Simulation summary

| Compound | Space group | Method | Electron density of states mass [m_e] | Effective density of conduction states at 300 K [per cm³] | Distance to the next conduction band of its spin [eV] | Hole density of states mass [m_e] | Effective density of valence states at 300 K [per cm³] | Distance to the next valence band of its spin [eV] |
|---|---|---|---|---|---|---|---|---|
| Cs2BaNpO5 | Immm, no. 71 | r²SCAN | 6.2 | 3.9e+20 | 0.01 | 26 | 3.3e+21 | 0.59 |